{"compound": "AgBi4F13", "space_group": "I-4", "system": "Bi_i defect, under the most favorable growth conditions for the defect", "method": "r2SCAN with HSE06 band edges", "remark": "further charges may be stable", "formation energy at the VBM for charge state +3 [eV]": -4.01, "formation energy at the VBM for charge state +2 [eV]": -0.95, "formation energy at the VBM for charge state +1 [eV]": 2.25, "formation energy at the VBM for charge state 0 [eV]": 6.34, "formation energy at the VBM for charge state -1 [eV]": 9.96, "formation energy at the VBM for charge state -2 [eV]": 14.05}
{"compound": "YSeF", "space_group": "P21/m", "system": "S_F defect, 2e (1.02, 0.25, 0.55), under optimal growth conditions for forming this defect", "method": "r2SCAN with HSE06 band edges", "formation energy at the VBM for charge state +1 [eV]": 1.45, "formation energy at the VBM for charge state 0 [eV]": 1.53, "formation energy at the VBM for charge state -1 [eV]": 2.40}
{"compound": "Rb2WO4", "space_group": "C2/m", "system": "O_i defect, under the most favorable growth conditions for the defect", "method": "r2SCAN with HSE06 band edges", "formation energy at the VBM for charge state +3 [eV]": 1.43, "formation energy at the VBM for charge state +2 [eV]": 1.84, "formation energy at the VBM for charge state +1 [eV]": 1.26, "formation energy at the VBM for charge state 0 [eV]": 1.92, "formation energy at the VBM for charge state -1 [eV]": 5.24, "formation energy at the VBM for charge state -2 [eV]": 10.13}
{"compound": "Zn2SnSiAs4", "space_group": "I-4", "system": "Ce_Zn defect, 2c site at fractional coordinates (0, 0.5, 0.25), growth optimized for forming this defect", "method": "r2SCAN with HSE06 band edges", "remark": "further charges may be stable", "formation energy at the VBM for charge state +2 [eV]": 1.96, "formation energy at the VBM for charge state +1 [eV]": 1.83, "formation energy at the VBM for charge state 0 [eV]": 3.10, "formation energy at the VBM for charge state -1 [eV]": 4.28, "formation energy at the VBM for charge state -2 [eV]": 6.01, "formation energy at the VBM for charge state -3 [eV]": 7.62}
{"compound": "ordered Mg0.5Zn0.5Se", "space_group": "Cm", "system": "Al_Zn defect, lattice site 2a (0.75 0 0.25), growth environment most favourable for its incorporation", "method": "r2SCAN+rVV10 with HSE06 band edges", "formation energy at the VBM for charge state +1 [eV]": -1.86, "formation energy at the VBM for charge state 0 [eV]": 1.09, "formation energy at the VBM for charge state -1 [eV]": 4.47}
{"compound": "two-layer pseudowollastonite (CaSiO3)", "system": "V_O defect, at (0.23, 0.4, 0.39), Wyckoff 8f, defect E_form minimized over allowed chemical potentials", "method": "r2SCAN with HSE06 band edges", "remark": "further charges may be stable", "formation energy at the VBM for charge state +1 [eV]": -1.98, "formation energy at the VBM for charge state 0 [eV]": 1.07}
{"compound": "ordered AgTe0.5S1.5", "space_group": "Cc", "system": "Sr_Ag defect, lattice site 4a (0.0 0.28 0.46), growth environment most favourable for its incorporation", "method": "r2SCAN with HSE06 band edges", "formation energy at the VBM for charge state +1 [eV]": -0.32, "formation energy at the VBM for charge state 0 [eV]": 1.29, "formation energy at the VBM for charge state -1 [eV]": 2.67}
{"compound": "8H-ZnS", "system": "Al_Zn defect, Wyckoff position 2b at (1/3, 2/3, 0.38), growth conditions that minimize the defect formation energy", "method": "r2SCAN with HSE06 band edges", "formation energy at the VBM for charge state +1 [eV]": -2.02, "formation energy at the VBM for charge state 0 [eV]": 1.33, "formation energy at the VBM for charge state -1 [eV]": 5.17}
{"compound": "Y6SeO12", "space_group": "R-3", "system": "N_O defect, 18f position, fractional coordinates 0.04, 0.18, 0.89, with the compound's decomposition products as reservoirs", "method": "r2SCAN with HSE06 band edges", "formation energy at the VBM for charge state +1 [eV]": 3.65, "formation energy at the VBM for charge state 0 [eV]": 4.99, "formation energy at the VBM for charge state -1 [eV]": 7.13}
{"compound": "CuGa2AsSe2", "space_group": "I-4m2", "system": "Se vacancy, in the growth that favours it most", "method": "r2SCAN with HSE06 band edges", "remark": "further charges may be stable", "formation energy at the VBM for charge state -2 [eV]": 3.67}
{"compound": "Ba4Nb2TeO12", "space_group": "R3m", "system": "V_O defect, 9b position, fractional coordinates 0.17, 0.83, 0.5, optimal growth conditions for forming the defect", "method": "r2SCAN with HSE06 band edges", "remark": "further charges may be stable", "formation energy at the VBM for charge state +2 [eV]": -2.88}
{"compound": "BaCuScS3", "space_group": "Cmcm", "system": "Ba_Cu defect, under the most favorable growth conditions for the defect", "method": "r2SCAN with HSE06 band edges", "formation energy at the VBM for charge state +1 [eV]": 4.55, "formation energy at the VBM for charge state 0 [eV]": 6.29}
{"compound": "InGeSe", "space_group": "R-3m", "system": "S_Se defect, under the most favorable growth conditions for the defect", "method": "r2SCAN+rVV10 with HSE06 band edges", "formation energy at the VBM for charge state 0 [eV]": 0.07}
{"compound": "high-temperature La2WO6", "system": "N_O defect, lattice site 2a (0 0.45 0.54), growth environment most favourable for its incorporation", "method": "r2SCAN with HSE06 band edges", "formation energy at the VBM for charge state +3 [eV]": -2.48, "formation energy at the VBM for charge state +2 [eV]": -1.53, "formation energy at the VBM for charge state -1 [eV]": 3.90}
{"compound": "C4H6AgN3", "space_group": "I-42d", "system": "V_N defect, 8d site (0.02, 0.25, 0.12), in equilibrium with the host's decomposition products", "method": "r2SCAN+rVV10 with HSE06 band edges", "formation energy at the VBM for charge state +1 [eV]": 3.11, "formation energy at the VBM for charge state 0 [eV]": 4.17, "formation energy at the VBM for charge state -1 [eV]": 6.99}
{"compound": "CdPdF6", "space_group": "R-3", "system": "V_Cd defect, under the most favorable growth conditions for the defect", "method": "r2SCAN with HSE06 band edges", "remark": "further charges may be stable", "formation energy at the VBM for charge state +2 [eV]": 3.75, "formation energy at the VBM for charge state 0 [eV]": 2.90, "formation energy at the VBM for charge state -1 [eV]": 4.59, "formation energy at the VBM for charge state -2 [eV]": 6.90}
{"compound": "BaMg3TiN4", "space_group": "Cm", "system": "V_Ba defect, under the most favorable growth conditions for the defect", "method": "r2SCAN with HSE06 band edges", "formation energy at the VBM for charge state -1 [eV]": 4.87, "formation energy at the VBM for charge state -2 [eV]": 5.78}
{"compound": "Cu2AlBSe4", "space_group": "I-4", "system": "V_B defect, under the most favorable growth conditions for the defect", "method": "r2SCAN with HSE06 band edges", "formation energy at the VBM for charge state -3 [eV]": 4.47}
{"compound": "As2SeS2", "space_group": "P21/c", "system": "S_i defect, under the most favorable growth conditions for the defect", "method": "r2SCAN+rVV10 with HSE06 band edges", "formation energy at the VBM for charge state +2 [eV]": 0.45, "formation energy at the VBM for charge state +1 [eV]": 0.59, "formation energy at the VBM for charge state 0 [eV]": 0.81, "formation energy at the VBM for charge state -2 [eV]": 4.72}
{"compound": "BaSr2F6", "space_group": "I4/mmm", "system": "Li on Sr's site, in the growth that favours it most", "method": "r2SCAN with HSE06 band edges", "remark": "further charges may be stable", "formation energy at the VBM for charge state 0 [eV]": 1.47, "formation energy at the VBM for charge state -1 [eV]": 4.22}
{"compound": "ordered CdSe0.25S0.75", "space_group": "Pmn21", "system": "N_Se defect, under the most favorable growth conditions for the defect", "method": "r2SCAN+rVV10 with HSE06 band edges", "remark": "further charges may be stable", "formation energy at the VBM for charge state +2 [eV]": 3.98, "formation energy at the VBM for charge state +1 [eV]": 3.89, "formation energy at the VBM for charge state 0 [eV]": 3.54, "formation energy at the VBM for charge state -1 [eV]": 4.07}
{"compound": "AuInS", "space_group": "P21/c", "system": "S_In defect, under the most favorable growth conditions for the defect", "method": "r2SCAN with HSE06 band edges", "formation energy at the VBM for charge state -3 [eV]": 6.59}
{"compound": "Al7BN8", "space_group": "Cm", "system": "Al_i defect, under the most favorable growth conditions for the defect", "method": "r2SCAN with HSE06 band edges", "formation energy at the VBM for charge state +3 [eV]": -4.93, "formation energy at the VBM for charge state +2 [eV]": -2.84, "formation energy at the VBM for charge state +1 [eV]": 0.72, "formation energy at the VBM for charge state 0 [eV]": 4.97}
{"compound": "B3 ZnO", "system": "N_O defect, under the most favorable growth conditions for the defect", "method": "r2SCAN with HSE06 band edges", "remark": "further charges may be stable", "formation energy at the VBM for charge state 0 [eV]": 2.32, "formation energy at the VBM for charge state -1 [eV]": 4.01}
{"compound": "MgCoBO4", "space_group": "Pnma", "system": "Li_Mg defect, under the most favorable growth conditions for the defect", "method": "r2SCAN with HSE06 band edges", "formation energy at the VBM for charge state -1 [eV]": 3.25}
{"compound": "beta-GaS", "space_group": "P63/mmc", "system": "O_S defect, under the most favorable growth conditions for the defect", "method": "r2SCAN+rVV10 with HSE06 band edges", "formation energy at the VBM for charge state 0 [eV]": 0.70, "formation energy at the VBM for charge state -1 [eV]": 3.18, "formation energy at the VBM for charge state -2 [eV]": 5.70}
{"compound": "WOF4", "space_group": "I4", "system": "V_F defect, under the most favorable growth conditions for the defect", "method": "r2SCAN+rVV10 with HSE06 band edges", "formation energy at the VBM for charge state +1 [eV]": -3.06, "formation energy at the VBM for charge state 0 [eV]": 1.50, "formation energy at the VBM for charge state -1 [eV]": 8.16}
{"compound": "Ba2Ga6O11", "space_group": "Pnnm", "system": "V_Ba defect, Wyckoff position 4g (0.03, 0.15, 0), chemical potential limit giving the lowest defect formation energy", "method": "r2SCAN with HSE06 band edges", "remark": "further charges may be stable", "formation energy at the VBM for charge state -1 [eV]": 5.23, "formation energy at the VBM for charge state -2 [eV]": 6.54}
{"compound": "AsP5", "space_group": "Cm", "system": "N on P's site, site 2a at 0.6 0 0.7, in the growth that favours it most", "method": "r2SCAN+rVV10 with HSE06 band edges", "formation energy at the VBM for charge state 0 [eV]": 1.91, "formation energy at the VBM for charge state -1 [eV]": 2.81, "formation energy at the VBM for charge state -2 [eV]": 3.49}
{"compound": "KSrCoH6", "space_group": "F-43m", "system": "interstitial K, in equilibrium with the phases into which the crystal would decompose", "method": "r2SCAN with HSE06 band edges", "formation energy at the VBM for charge state +1 [eV]": -2.12, "formation energy at the VBM for charge state 0 [eV]": 2.05}
{"compound": "NdEr3S6", "space_group": "P21/m", "system": "Er_i defect, under the most favorable growth conditions for the defect", "method": "r2SCAN with HSE06 band edges", "remark": "further charges may be stable", "formation energy at the VBM for charge state +3 [eV]": -2.76}
{"compound": "Ba2CaC6O6N6", "space_group": "R-3", "system": "H_i defect, under the most favorable growth conditions for the defect", "method": "r2SCAN with HSE06 band edges", "formation energy at the VBM for charge state +1 [eV]": -1.98, "formation energy at the VBM for charge state 0 [eV]": 2.65, "formation energy at the VBM for charge state -1 [eV]": 5.57}